Simulation summary

When AgCdO<sub>4</sub>P [I-4] is calculated with r2SCAN+D3(BJ), the volume of the conventional unit cell is 216.6 Å³ and the number of atoms in the cell is 14.
We ran DFT (LDA) on CaGe<sub>4</sub>O<sub>10</sub>Sr [P1] and found that its cell volume is 182.1 Å³ and its number of formula units Z is 1.